Compound & Symmetry & Method & Result \\
\hline
Nb2TiSnS8 & P-1, No. 2 & r²SCAN+D3(BJ) & volume of the conventional unit cell 248.8 Å³; number of atoms in the cell 12 \\
NdIrGe & Pnma, No. 62 & r²SCAN & volume of the conventional unit cell 240.6 Å³; number of formula units Z 4 \\